{"compound": "As8Ge6MgZn2", "space_group": "P4332, cubic", "method": "HSE", "computed band gap [eV]": 1.82}